Simulation summary

* Al2O3 [C2/m]: r2SCAN electronic contribution to the dielectric constant 2.98, phonon contribution to the static permittivity 5.44, index of refraction 1.73, birefringence δ 0.009, below-gap reflectance 0.071, electronic part of the polarisability (α<sub>el</sub>) 4.37 Å³ per formula unit [expt.: Al2O3 (phase not stated): electronic permittivity = 3.1; Al2O3 (sapphire, R-3c): refractive index = 1.76 (visible), size of the birefringence = 0.008 (single crystal, at 1053 nm)]